DFT results

Calculations on monoclinic Sn$_{2}$Cd$_{2}$Se$_{3}$Te in Pm with r2SCAN yield a unit cell volume (8 atoms) of 258.1 Å³ and a volume per atom of 32.26 Å³.
With PBEsol, we obtain for orthorhombic PbCd$_{3}$Se$_{2}$S$_{2}$ in Pmm2 a unit cell volume of 230.3 Å³ and a number of formula units Z of 1.
Calculations on Au3In5Sb in Imm2 with PET-MAD-S 1.6 (machine-learned potential) yield a unit cell volume (Z = 2) of 433.6 Å³.
Calculations on hexagonal LiScS$_{2}$ in P6$_{3}$mc with r2SCAN+rVV10 yield a unit cell volume (Z = 2) of 154.8 Å³.
With PBE, we obtain for trigonal ScGaN$_{2}$ in P3m1 a unit cell volume (4 atoms) of 52.95 Å³.
Calculations on tetragonal Fe$_{2}$CuBe$_{2}$Al in P4/mmm with r2SCAN yield a unit cell volume of 64.08 Å³ and a number of atoms in the cell of 6.
With rigid-ion Morse (force field), we obtain for GeSnO4 in P21/c a unit cell volume of 127.4 Å³ and a number of atoms in the cell of 12.
Calculations on hexagonal CsZnAs in P6$_{3}$/mmc with r2SCAN+rVV10 yield a unit cell volume (Z = 4) of 360.1 Å³ and a volume per atom of 30.01 Å³.
With PBE, we obtain for Na3Li2Cl5 in C2/m a unit cell volume (20 atoms) of 413.6 Å³.
With r2SCAN, we obtain for monoclinic Sc$_{4}$GaN$_{5}$ in C2/m a unit cell volume of 220.3 Å³ and a number of formula units Z of 2.
Calculations on CsCl-type TlBr in Pm-3m with HSE06 yield a unit cell volume (2 atoms) of 65.64 Å³.
With HSE06, we obtain for rhombohedral In$_{3}$AlAs$_{4}$ in R3m a unit cell volume (hexagonal axes) of 648.7 Å³ and a number of formula units Z of 3.
With r2SCANh, we obtain for rhombohedral Na$_{2}$Cd$_{4}$S$_{5}$ in R3m a unit cell volume (hexagonal axes) of 795.3 Å³, a number of atoms in the cell of 33 and a volume per atom of 24.10 Å³.
With r2SCAN+SOC, we obtain for trigonal In$_{2}$Al$_{2}$N$_{3}$P in P3m1 a unit cell volume (8 atoms) of 118.6 Å³.
Calculations on tetragonal Sr$_{2}$TiTaO$_{6}$ in P4/mmm with SevenNet-l3i5 (machine-learned potential) yield a unit cell volume (Z = 1) of 129.7 Å³.
Calculations on cubic IrTe$_{2}$ in Pa$\bar{3}$ with PBE+D3(BJ) yield a unit cell volume (Z = 4) of 270.4 Å³ and a volume per atom of 22.53 Å³.
Calculations on SrCuTaS4 in P21/m with r2SCAN yield a unit cell volume of 369.0 Å³ and a number of formula units Z of 2.
Calculations on trigonal ZnSnPbCl$_{6}$ in P312 with PBEsol yield a unit cell volume of 233.9 Å³ and a number of formula units Z of 1.
With r2SCAN, we obtain for orthorhombic CsAuO$_{2}$ in Cmcm a unit cell volume (16 atoms) of 394.9 Å³.
With r2SCAN, we obtain for InGaSSe2 in Cc a unit cell volume of 530.8 Å³ and a number of formula units Z of 4.
Calculations on monoclinic SrMg$_{2}$Zn$_{2}$ in C2/m with PBEsol yield a unit cell volume of 243.6 Å³ and a number of formula units Z of 2.
With HSE06, we obtain for rhombohedral La$_{6}$MoO$_{12}$ in R$\bar{3}$ a unit cell volume (hexagonal axes) of 904.6 Å³ and a number of atoms in the cell of 57.
With r2SCAN+rVV10, we obtain for monoclinic TiMo$_{2}$NbTe$_{7}$Se in Pm a unit cell volume (Z = 1) of 310.2 Å³.
Calculations on monoclinic Mg$_{6}$GaAl$_{2}$ in C2/c with r2SCAN yield a unit cell volume (36 atoms) of 739.1 Å³ and a volume per atom of 20.53 Å³.
With r2SCAN+rVV10, we obtain for tetragonal LiIn$_{2}$AsS$_{2}$ in I$\bar{4}$m2 a unit cell volume of 290.6 Å³ and a number of formula units Z of 2.
Calculations on monoclinic CaLa$_{2}$IrO$_{6}$ in P2$_{1}$/c with r2SCAN+rVV10 yield a unit cell volume (Z = 2) of 272.0 Å³.
Calculations on Sc2InGaO6 in R3 with r2SCAN yield a unit cell volume (hexagonal axes) of 345.7 Å³, a number of formula units Z of 3 and a volume per atom of 11.52 Å³.
With AM05, we obtain for RbAgB2F8 in Amm2 a unit cell volume (Z = 2) of 386.0 Å³.
Calculations on monoclinic Ga$_{3}$AlN$_{4}$ in Cm with PBEsol yield a unit cell volume (16 atoms) of 178.3 Å³.
Calculations on monoclinic HfTiSbSe$_{6}$ in C2/m with r2SCAN+rVV10 yield a unit cell volume (Z = 4) of 912.6 Å³ and a volume per atom of 25.35 Å³.
Calculations on Sc6Sn2O in P-3m1 with BLYP yield a unit cell volume of 186.6 Å³, a number of atoms in the cell of 9 and a volume per atom of 20.74 Å³.
Calculations on tetragonal Rh$_{4}$AuAl$_{5}$ in P4/mmm with r2SCAN yield a unit cell volume (Z = 1) of 137.8 Å³.